DFT-LDA predicts that intermetallic MoAl (Cmmm) has a volume of the conventional unit cell (4 atoms) of 58.42 Å³.

r²SCAN+rVV10 gives RbAuO2 (Cmcm) a volume of the conventional unit cell (16 atoms) of 329.6 Å³.

vdW-DF2 predicts that palladium niobium sulfide (PdNb2S6) (C2/m) has a volume of the conventional unit cell (18 atoms) of 393.9 Å³.

r2SCAN meta-GGA predicts that vanadium iridium silicide (V5IrSi2) (P-4m2) has a volume of the conventional unit cell (Z = 1) of 102.2 Å³.

r²SCAN+rVV10 predicts that AlBP2 (P-6m2) has a volume of the conventional unit cell (4 atoms) of 85.45 Å³ and a volume per atom of 21.36 Å³.

rev-vdW-DF2 gives magnesium aluminum nitride (Mg6Al2N) (Fm-3m) a volume of the conventional unit cell of 653.1 Å³ and a number of atoms in the cell of 36.

DFT (PBEsol) predicts that LaTa2Si2C (P4/mmm) has a volume of the conventional unit cell of 103.5 Å³ and a number of formula units Z of 1.

DFT (PBEsol) gives low-temperature orthorhombic NaCN (Pmmn) a volume of the conventional unit cell (6 atoms) of 94.20 Å³ and a volume per atom of 15.70 Å³.

DFT (PBEsol) predicts that intermetallic CaNi3PdGa6 (Amm2) has a volume of the conventional unit cell of 330.7 Å³ and a number of atoms in the cell of 22.

rev-vdW-DF2 predicts that ScB3N4 (C2/m) has a volume of the conventional unit cell (32 atoms) of 278.9 Å³.

DFT (PBEsol) gives intermetallic Fe3CoNi (R3m) a volume of the conventional unit cell (hexagonal axes, Z = 3) of 159.5 Å³ and a volume per atom of 10.63 Å³.

r2SCAN meta-GGA gives sodium ruthenium oxide (Na4RuO4) (I4/m) a volume of the conventional unit cell of 234.9 Å³ and a number of formula units Z of 2.

DFT (PBE) gives LaAgOSe (P3m1) a volume of the conventional unit cell (Z = 1) of 95.94 Å³.

PET-OMat-S (machine-learned potential) predicts that CrMo2SiN2 (P4mm) has a volume of the conventional unit cell of 66.06 Å³ and a number of atoms in the cell of 6.

DFT (PBE) predicts that intermetallic RuNiPd (Fmm2) has a volume of the conventional unit cell of 164.8 Å³, a number of atoms in the cell of 12 and a volume per atom of 13.73 Å³.

DFT (PBEsol) predicts that intermetallic Mg2InBi (Pmmn) has a volume of the conventional unit cell (8 atoms) of 197.9 Å³.

vdW-DF2 predicts that CdZn3S2Se2 (P3m1) has a volume of the conventional unit cell of 197.5 Å³ and a number of atoms in the cell of 8.

r2SCAN meta-GGA gives Co8N (Fm-3m) a volume of the conventional unit cell of 368.6 Å³ and a number of formula units Z of 4.

r²SCAN+rVV10 predicts that GeSi2 (Pbam) has a volume of the conventional unit cell (24 atoms) of 512.9 Å³ and a volume per atom of 21.37 Å³.

r2SCAN meta-GGA gives lanthanum palladium silicide (La2Pd12Si7) (P-3) a volume of the conventional unit cell of 339.4 Å³ and a number of formula units Z of 1.

mBEEF predicts that intermetallic Sr2AgGa (Amm2) has a volume of the conventional unit cell of 258.4 Å³, a number of formula units Z of 2 and a volume per atom of 32.30 Å³.

r2SCAN meta-GGA predicts that CaCu3 (R-3m) has a volume of the conventional unit cell (hexagonal axes, 12 atoms) of 216.5 Å³.

r2SCAN meta-GGA gives silver copper tantalum telluride (Ag2CuTaTe4) (P-42m) a volume of the conventional unit cell of 247.7 Å³ and a number of atoms in the cell of 8.

r2SCAN meta-GGA predicts that intermetallic Ta2Nb4MoW5 (Cm) has a volume of the conventional unit cell (Z = 2) of 402.4 Å³.